DFT results

crystal & symmetry & system & observed & functional & remark & average electron effective mass [m0] \\
\hline
Cu2InAlS2Se2 & P1 & - & - & PBEsol & - & 0.10 \\
monoclinic C$_{8}$H$_{12}$N$_{2}$O$_{6}$ & P2$_{1}$/c & - & - & r2SCAN+rVV10 & - & 6.80 \\
C6H18Cl4P2Si & P21/c & at 0.5 GPa & - & TASK & doubtful & 2.49 \\
cinnabar (mercury sulfide) & P3$_{2}$21 & - & HgS (zinc blende, F-43m): electron mass = 0.05 m_e & vdW-DF & - & 0.44 \\